First-principles data

ScO2 (C2/m), F on O's site, site 4i at 0.14 0 0.85, in equilibrium with the phases into which the crystal would decompose by r²SCAN with HSE06 band edges (remark: further charges may be stable) → formation energy with Fermi level at valence band top (charge +1) -0.79 eV
Ba2GaNbO6 (Fm-3m), V(Ba), at the allowed chemical potentials that minimize its formation energy by r²SCAN with HSE06 band edges → formation energy with Fermi level at valence band top (charge +2) 3.70 eV, formation energy with Fermi level at valence band top (charge 0) 4.90 eV, formation energy with Fermi level at valence band top (charge -1) 5.41 eV, formation energy with Fermi level at valence band top (charge -2) 6.21 eV
YSc2N3 (P-3m1), O(N), Wyckoff 2d, x = 1/3, y = 2/3, z = 0.82, chemical potentials most favourable to this defect by r²SCAN with HSE06 band edges (remark: further charges may be stable; Its formation energy is below zero at every Fermi level, so either the crystal takes up this defect in bulk, or a competing phase that would limit it isn't listed) → formation energy with Fermi level at valence band top (charge +1) -1.52 eV
La3ONS2 (C2/m), C on O's site, in the growth that favours it most by r²SCAN with HSE06 band edges (remark: further charges may be stable) → formation energy with Fermi level at valence band top (charge +4) -5.23 eV, formation energy with Fermi level at valence band top (charge +3) -3.23 eV, formation energy with Fermi level at valence band top (charge +2) -1.82 eV, formation energy with Fermi level at valence band top (charge +1) 0.38 eV, formation energy with Fermi level at valence band top (charge 0) 3.25 eV, formation energy with Fermi level at valence band top (charge -1) 4.98 eV
In2AlSb3 (I-4m2), Sb(i), at the allowed chemical potentials that minimize its formation energy by r²SCAN+rVV10 with HSE06 band edges → formation energy with Fermi level at valence band top (charge +3) 2.42 eV, formation energy with Fermi level at valence band top (charge +2) 2.42 eV, formation energy with Fermi level at valence band top (charge +1) 2.47 eV, formation energy with Fermi level at valence band top (charge 0) 2.66 eV, formation energy with Fermi level at valence band top (charge -1) 3.41 eV, formation energy with Fermi level at valence band top (charge -2) 5.11 eV
Ba2TiOF6 (Cc), H(i), at the allowed chemical potentials that minimize its formation energy by r²SCAN with HSE06 band edges (remark: further charges may be stable) → formation energy with Fermi level at valence band top (charge +1) -3.46 eV, formation energy with Fermi level at valence band top (charge 0) 0.55 eV, formation energy with Fermi level at valence band top (charge -1) 7.27 eV
1:2 ordered perovskite Ba3MgNb2O9, F(O), 6i site, fractional coordinates 0.17, 0.83, 0.67, growth regime where this defect forms most readily by r²SCAN with HSE06 band edges (remark: further charges may be stable) → formation energy with Fermi level at valence band top (charge +1) -3.19 eV
Sr2ScGaO5 (Ima2), H(i), at the allowed chemical potentials that minimize its formation energy by r²SCAN with HSE06 band edges → formation energy with Fermi level at valence band top (charge +1) -1.39 eV, formation energy with Fermi level at valence band top (charge -1) 4.29 eV
Ba3Dy4O9 (R32), V(O), position 9d, fractional coordinates 0.56, 0, 0, growth limit with the lowest E_form for this defect by r²SCAN with HSE06 band edges (remark: further charges may be stable; The perfect crystal gains by a distortion that a defect or a carrier set off in another calculation, so it is probably unstable at 0 K, and these numbers are for the undistorted form) → formation energy with Fermi level at valence band top (charge +2) -5.80 eV, formation energy with Fermi level at valence band top (charge +1) -2.77 eV, formation energy with Fermi level at valence band top (charge 0) 1.16 eV
K2SrP4O12 (I-4), La(Sr), at the allowed chemical potentials that minimize its formation energy by r²SCAN with HSE06 band edges (remark: further charges may be stable) → formation energy with Fermi level at valence band top (charge +1) -4.05 eV
BeAl2SiN4 (I-42m), C(N), at the allowed chemical potentials that minimize its formation energy by r²SCAN with HSE06 band edges → formation energy with Fermi level at valence band top (charge +3) 1.27 eV, formation energy with Fermi level at valence band top (charge +2) 1.82 eV, formation energy with Fermi level at valence band top (charge +1) 1.32 eV, formation energy with Fermi level at valence band top (charge 0) 2.59 eV, formation energy with Fermi level at valence band top (charge -1) 4.86 eV
diamond-cubic Ge (Fd-3m), P on Ge's site, in the growth that favours it most by r²SCAN with HSE06 band edges → formation energy with Fermi level at valence band top (charge +1) 0.20 eV, formation energy with Fermi level at valence band top (charge 0) 0.94 eV, formation energy with Fermi level at valence band top (charge -1) 2.18 eV
Bi4NbO8Br (Pbcn), O vacancy, site 8d at 0.09 0.43 0.81, in the growth that favours it most by r²SCAN with HSE06 band edges (remark: further charges may be stable; By its imaginary polar vibration the perfect crystal would distort at 0 K, and these numbers are for the undistorted form) → formation energy with Fermi level at valence band top (charge +2) -3.92 eV, formation energy with Fermi level at valence band top (charge +1) -1.14 eV, formation energy with Fermi level at valence band top (charge 0) 1.65 eV
CuInHfS4 (Imma), Hf vacancy, in the growth that favours it most by r²SCAN with HSE06 band edges (remark: further charges may be stable) → formation energy with Fermi level at valence band top (charge -4) 5.90 eV
GaGeO3 (P-31m), Cl(O), at the allowed chemical potentials that minimize its formation energy by r²SCAN with HSE06 band edges → formation energy with Fermi level at valence band top (charge -1) 5.70 eV
Li4Ca(BO3)2 (Pnnm), Ca on Li's site, site 4g at 0.17 0.45 0, in the growth that favours it most by r²SCAN with HSE06 band edges → formation energy with Fermi level at valence band top (charge +1) -3.00 eV, formation energy with Fermi level at valence band top (charge 0) 2.64 eV, formation energy with Fermi level at valence band top (charge -1) 8.42 eV